- IrV11 (Immm, no. 71): DFT-r2SCAN volume of the unit cell (24 atoms) 317.3 Å³
- Na2NiAlF7 (Imma): r2SCAN+U unit cell volume 516.6 Å³, number of formula units Z 4
- Cu3V (Fm-3m, no. 225): AM05 unit cell volume 188.6 Å³, number of atoms in the cell 16, volume per atom 11.79 Å³
- AuLi2Pd (Fm-3m, no. 225): DFT (LDA) cell volume 203.4 Å³, number of formula units Z 4
- SrGeF4 (P4/nmm): DFT-r2SCAN conventional cell volume (12 atoms) 175.4 Å³
- Ag8Au3Cu (C2/m, no. 12): MACE-MPA-0 (machine-learned potential) volume of the conventional unit cell (24 atoms) 421.2 Å³
- BaLi2Se4Si (I-42m, no. 121): DFT-r2SCAN cell volume 404.6 Å³, number of atoms in the cell 16, volume per atom 25.29 Å³
- L21 Co2GaNb: CHGNet 0.3.0 (machine-learned potential) unit cell volume 211.0 Å³, number of formula units Z 4
- MgPb2SnTe4 (P2/m): PET-OMat-S (machine-learned potential) unit cell volume 260.9 Å³, number of atoms in the cell 8, volume per atom 32.61 Å³
- V4Cr5 (I4/mmm): DFT-r2SCAN unit cell volume (18 atoms) 229.0 Å³, volume per atom 12.72 Å³
- MgLuNi2P2 (P-3m1): OFR2 volume of the conventional unit cell (6 atoms) 90.08 Å³
- Mo2N5Nb2Ti (P3m1, no. 156): r2SCAN+SOC cell volume V 103.1 Å³, number of formula units Z 1